Simulation summary

Task: estimate the DFT-r2SCAN result for Bi10Mo3O24 (C2).
Answer: position of the strongest infrared absorption band 832 1/cm, integrated IR intensity (strongest peak) 3110 km/mol, sum of IR intensities 39201 km/mol and highest infrared-active longitudinal optical mode frequency 906 1/cm

Task: estimate the DFT-r2SCAN result for Zn3BeO4 (Pmn21).
Answer: position of the strongest infrared absorption band 649 1/cm, integrated IR intensity (strongest peak) 848 km/mol, sum of IR intensities 4762 km/mol and highest infrared-active longitudinal optical mode frequency 811 1/cm